Calculated properties

HfSiO4 (I41/amd), Ti on Si's site / DD-RSH-CAM (remark: further charges may be stable) / zero phonon line (hole capture at charge -1) 6.11 eV / relaxation energy (hole capture at charge -1) 1.33 eV / mean phonon energy (hole capture at charge -1) 93 meV / lower bound on the Huang Rhys factor (hole capture at charge -1) 14.2 / classical barrier to nonradiative capture (hole capture at charge -1) 4.32 eV / emission peak if radiative (hole capture at charge -1) 4.79 eV
monoclinic CdMg2Te3 (No. 9), Li at the Cd position / r2SCAN+rVV10 with HSE06 band edges (remark: further charges may be stable) / zero phonon line (electron capture at charge 0) 2.15 eV / relaxation energy (electron capture at charge 0) 0.40 eV / mean phonon energy (electron capture at charge 0) 23 meV / lower bound on the Huang Rhys factor (electron capture at charge 0) 17.7 / classical barrier to nonradiative capture (electron capture at charge 0) 1.92 eV / emission peak if radiative (electron capture at charge 0) 1.75 eV
Ba2PtZrO6 (Fm-3m), Nb on Zr's site / r2SCAN with HSE06 band edges (remark: further charges may be stable) / zero phonon line (hole capture at charge 0) 2.40 eV / relaxation energy (hole capture at charge 0) 0.96 eV / mean phonon energy (hole capture at charge 0) 80 meV / lower bound on the Huang Rhys factor (hole capture at charge 0) 12.1 / classical barrier to nonradiative capture (hole capture at charge 0) 0.54 eV / emission peak if radiative (hole capture at charge 0) 1.44 eV
monoclinic Li3O6SbZn2 (No. 12), Si at the Sb position / r2SCAN with HSE06 band edges (remark: further charges may be stable) / zero phonon line (electron capture at charge 0) 3.10 eV / relaxation energy (electron capture at charge 0) 1.17 eV / mean phonon energy (electron capture at charge 0) 68 meV / lower bound on the Huang Rhys factor (electron capture at charge 0) 17.3 / classical barrier to nonradiative capture (electron capture at charge 0) 0.79 eV / emission peak if radiative (electron capture at charge 0) 1.93 eV